## 1T-TiTe2 (No. 164)
DFT-r2SCAN results
ħω_p,a: 2.9 eV
ħω_p,c: 0.79 eV

## Sn3GeTe4 (No. 160), electron transport
HSE06 with spin–orbit coupling results
max. power factor/τ (Seebeck magnitude ≥ 100 μV/K, T = 300 K): 3.1 ×10¹⁰ W/(m K² s)
max. power factor/τ (Seebeck magnitude ≥ 100 μV/K, T = 600 K): 29 ×10¹⁰ W/(m K² s)

## HgMg3S4 (No. 31), excess electron self-trapped as a small polaron
DFT-r2SCAN results
remark: no self-trapped carrier was found
self-trapping energy: 0.00 eV

## PdSeO4(021) (No. 15), outermost layer O, subsurface a half layer of Pd and Se, from the bulk band edges
DFT-r2SCAN results
VBM depth below vacuum: 7.38 eV